Simulation summary

Fe7Ru (space group P-6m2); optB88-vdW; unit-cell volume (8 atoms): 85.74 Å³
In$_3$AuLa (space group Fmm2); r²SCAN; unit-cell volume: 509.0 Å³; number of formula units Z: 4
LiZr(CO3)(PO4) (space group P21); r²SCAN; unit-cell volume: 330.9 Å³; number of formula units Z: 2; volume per atom: 15.04 Å³
K3Mo4O12 (space group P4/mmm); r²SCAN; unit-cell volume: 235.2 Å³; number of formula units Z: 1; volume per atom: 12.38 Å³
UAs$_2$ (space group Pnma); r²SCAN; unit-cell volume: 266.0 Å³; number of atoms in the cell: 12; volume per atom: 22.17 Å³
NiMg$_{14}$SrO$_{16}$ (space group Pmmm); r2SCAN+U; unit-cell volume: 316.8 Å³; number of atoms in the cell: 32
AgAu$_6$Nb (space group C2/m); r²SCAN; unit-cell volume: 279.2 Å³; number of formula units Z: 2
Be$_2$Ni$_3$Mn (space group P4/mmm); r²SCAN; unit-cell volume (6 atoms): 58.26 Å³
Ga$_2$In$_3$RbO$_8$ (space group R-3m); r²SCAN; unit-cell volume (hexagonal axes): 530.0 Å³; number of formula units Z: 3
Co$_4$Zr$_3$Mg (space group C2/m); r²SCAN; unit-cell volume (Z = 2): 250.7 Å³; volume per atom: 15.67 Å³
Ni2TiTe2 (space group P-3m1); GGA-PBE; unit-cell volume: 109.5 Å³; number of formula units Z: 1; volume per atom: 21.90 Å³
HfSnSe4 (space group P-3m1); PBE+D3(BJ); unit-cell volume: 150.4 Å³; number of atoms in the cell: 6
TiPt7 (space group I4/mmm); EAM (force field); unit-cell volume: 244.2 Å³; number of formula units Z: 2
SnPb$_3$Te$_3$S (space group Cm); GGA-PBEsol; unit-cell volume: 986.0 Å³; number of atoms in the cell: 32; volume per atom: 30.81 Å³
WNb$_6$ (space group C2/m); PET-OMat-S (machine-learned potential); unit-cell volume (14 atoms): 251.1 Å³; volume per atom: 17.94 Å³
rhombohedral Sb$_2$Se$_3$ (space group R-3m); LDA; unit-cell volume (hexagonal axes): 383.7 Å³; number of formula units Z: 3; volume per atom: 25.58 Å³